{"formula": "tetragonal gold indium telluride (AuInTe2)", "sg": "I-42m", "xc": "r2SCAN+rVV10", "distance to the convex hull [meV/atom]": 8, "atomisation energy per atom [eV per atom]": 3.14, "ρ_calc [g/cm3]": 7.06, "ΔH_f (incl. SOC) [eV per atom]": -0.258}
{"formula": "MgNi2RhC", "sg": "P4/mmm", "xc": "r2SCAN meta-GGA", "formation enthalpy [eV per atom]": -0.17}
{"formula": "Ca3Zr2O7", "sg": "Cmcm", "xc": "r2SCAN+rVV10", "magnetization M [Bohr magnetons per atom]": 0.00}
{"formula": "orthorhombic barium aluminum oxide (BaAl4O7)", "sg": "Pmn2_1", "xc": "r2SCAN with HSE06 band edges", "remark": "only lower bounds", "Fermi-level limit for hole doping measured upward from the top of the valence band [eV]": 1.32, "E_C − E_F at the n-type dopability limit [eV]": -0.03}
{"formula": "Hf4CuSi4 deposited on InGaP2(001)", "xc": "r2SCAN meta-GGA", "γ_int [J m-2]": 0.23}
{"formula": "cubic Ca2NH", "sg": "Fd-3m", "xc": "r2SCAN meta-GGA", "mean atoms-in-molecules (AIM) charge on Ca [e]": 1.41, "mean atoms-in-molecules (AIM) charge on N [e]": -2.01, "mean atoms-in-molecules (AIM) charge on H [e]": -0.81}
{"formula": "cubic V-W-Mo compound V2WMo", "sg": "F-43m", "case": "(1 1 0) face, slab: large", "xc": "r2SCAN meta-GGA", "ΔE_S* (r2SCAN) [eV]": -3.44, "r2SCAN adsorption energy of H relative to that of S [eV]": 2.36}
{"formula": "trigonal scandium titanium nitride (Sc2Ti3N4)", "sg": "P-3m1", "case": "-1% biaxial strain in the (0001) plane", "xc": "MACE-MPA-0 (machine-learned potential)", "volume [Å³ per atom]": 11.2}
{"formula": "monoclinic Rb-Ag-Au-Bi compound Rb4AgAuBi2", "sg": "C2/m", "xc": "HSE06 hybrid DFT", "calculated band gap [eV]": 1.45}
{"formula": "hexagonal Sr-Ga-Sn compound SrGaSn", "sg": "P6_3/mmc", "case": "(10-13) face", "xc": "r2SCAN meta-GGA", "surface energy [J m-2]": 0.66}
{"formula": "tetragonal Sr-Zn-In compound Sr4ZnIn", "sg": "P4/mmm", "xc": "r2SCAN meta-GGA", "principal EFG component V_zz at the Zn site [×10²¹ V/m²]": 0.42, "EFG asymmetry parameter η at the Zn site": 0.00, "magnitude of the Zn quadrupole coupling constant [MHz]": 1.24, "highest nuclear quadrupole resonance frequency of zinc [MHz]": 0.373, "principal EFG component V_zz at the In site [×10²¹ V/m²]": -7.79, "EFG asymmetry parameter η at the In site": 0.00}
{"formula": "AgTaO3/NaNb0.75Sb0.25O3 interface (substrate: NaNb0.75Sb0.25O3(001))", "xc": "a dielectric-dependent hybrid+SOC", "VBM of the first layer relative to the second layer [eV]": 0.980, "calculated energy gap of the first layer [eV]": 3.234, "calculated energy gap of the second layer [eV]": 3.892}
{"formula": "tetragonal Ti-Cr-Ru compound Ti5CrRu4", "sg": "P4/mmm", "xc": "r2SCAN meta-GGA", "first-neighbor distance r(Ti–Ru) [angstrom]": 2.65, "first-neighbor distance r(Ti–Cr) [angstrom]": 2.67}
{"formula": "Mg3GeO", "sg": "Pm-3m", "xc": "HSE06 hybrid DFT", "formation enthalpy [eV per atom]": -1.12}
{"formula": "Nb3V2Cr", "sg": "Cmmm", "case": "+3.6% biaxial strain in the (001) plane, other dimensions held", "xc": "PET-MAD-S 1.6 (machine-learned potential)", "remark": "without LO-TO splitting", "maximum zone-center phonon frequency (no LO-TO splitting) [1/cm]": 227}
{"formula": "orthorhombic rubidium mercury selenide (Rb2HgSe2)", "sg": "Ibam", "xc": "r2SCAN+rVV10", "incompressibility [GPa]": 22}
{"formula": "elpasolite Cs2KInF6", "sg": "Fm-3m", "xc": "GGA-PBEsol", "volume [Å³ per atom]": 19.6}
{"formula": "ZnInGaO4", "sg": "R3m", "case": "Pb on Zn's site", "xc": "HSE06 hybrid DFT", "remark": "further charges may be stable", "ZPL position for hole capture by a center of charge +1 [eV]": 1.99, "d_FC (hole capture, initial charge state +1) [eV]": 1.00, "avg. phonon energy (h⁺ capture at q = +1) [meV]": 63, "lower-bound estimate of the Huang–Rhys parameter S for hole trapping in charge state +1": 15.8, "ΔE_b (classical, nonradiative hole capture, q = +1) [eV]": 0.24, "luminescence peak if a centre of charge +1 captures a hole radiatively [eV]": 0.99}
{"formula": "orthorhombic Ba4NiSbO8", "sg": "Cmmm", "case": "at 300 K", "xc": "r2SCAN+U", "lattice thermal conductivity (k_L) [W/m·K]": 4.7, "isotopically pure lattice thermal conductivity [W/m·K]": 4.8, "polycrystalline lattice thermal conductivity (100 nm grain size) [W/m·K]": 3.2, "lattice thermal diffusivity α_L [mm²/s]": 2.1, "isochoric heat capacity per unit volume [MJ/(m³ K)]": 2.25, "heat-capacity-weighted anharmonic linewidth-to-frequency ratio in percent": 2.4}
{"formula": "triclinic C6H6AgClN4O4", "sg": "P-1", "xc": "r2SCAN+rVV10", "principal EFG component V_zz at the Ag site [×10²¹ V/m²]": -23.8, "EFG asymmetry parameter η at the Ag site": 0.08, "principal EFG component V_zz at the Cl site [×10²¹ V/m²]": -0.61, "EFG asymmetry parameter η at the Cl site": 0.69, "magnitude of the Cl quadrupole coupling constant [MHz]": 1.21, "highest nuclear quadrupole resonance frequency of chlorine [MHz]": 0.653}
{"formula": "monoclinic Ba-Sn compound Ba5Sn2", "sg": "C2/c", "xc": "r2SCAN meta-GGA", "number of interstitial electrons per formula unit": 0.37}
{"formula": "Zn2SiO4-III", "sg": "Pnma", "xc": "r2SCAN meta-GGA", "lowest optical-branch frequency at the BZ center (negative for an imaginary mode) [1/cm]": 68.08, "orientationally averaged electronic relative permittivity ε_r,∞": 2.998, "zero-frequency electronic refractive index (directional average)": 1.731, "measured": "Zn2SiO4 (willemite): refractive index = 1.691 (natural mineral)"}
{"formula": "Rb3K3FeBr8", "sg": "C2/m", "xc": "HSE06 hybrid DFT", "largest unsigned sphere-projected magnetic moment among iron sites [μ_B]": 3.69}
{"formula": "monoclinic gadolinium osmium chloride (Gd4OsCl4)", "sg": "C2/c", "case": "189Os Mössbauer spectroscopy", "xc": "r2SCAN+rVV10", "Os Mössbauer isomer shift with respect to the ¹⁸⁹Ir source [mm/s]": -1.69}